First-principles data

PdNiNb (Pmmm, orthorhombic), superlattice with 1/1 periodicity by DFT (r2SCAN) → volume 14 Å³ per atom
Zn₈S₅Se₂Te (P3m1, trigonal), (0001) plane strained biaxially by +1.5%, remaining dimensions unchanged by DFT (r2SCAN) → median energy of the optical transitions 6.071 eV, energy relative to the unstrained cell 4.487 meV/atom, mean in-plane stress, positive in tension 2.314 GPa
GaRhYLa (Amm2, orthorhombic) by DFT (r2SCAN) → field gradient Vzz (La) 17.5 ×10²¹ V/m², field gradient's asymmetry (La) 0.28, quadrupole coupling size (La) 87.3 MHz, highest NQR line (La) 18.6 MHz, field gradient Vzz (Y) -3.85 ×10²¹ V/m², field gradient's asymmetry (Y) 0.56
SnBaNa₂O₄ (I4̄2m, tetragonal) by DFT (r2SCAN) → calculated band gap 3.2 eV
Mg₂P₂Se₆ (R3̄, rhombohedral), selenium-site antimony (SbSe) by hybrid DFT (HSE06) → transition level below conduction band (0/-1) 1.52 eV
CuAu-I ordered GaInAs₂, hydrogen at an interstitial site next to gallium-site silicon (Hᵢ–Si_{Ga}), ordered mixed crystal by hybrid DFT (HSE06) (remark: shallow levels aren't counted) → lowest stable charge 0 e
AgTlKCl₄ (Cmcm, orthorhombic) by r2SCAN+rVV10 → field gradient Vzz (Ag) -4.89 ×10²¹ V/m², field gradient's asymmetry (Ag) 0.00
grossite CA2, aluminum vacancy (VAl), crystallographic site 8f, atomic coordinates (0.12, 0.44, 0.74) by hybrid DFT (HSE06) → transition level above valence band (-1/-2) 2.06 eV, transition level below conduction band (-1/-2) 3.77 eV, transition level above valence band (-2/-3) 3.10 eV, transition level below conduction band (-2/-3) 2.73 eV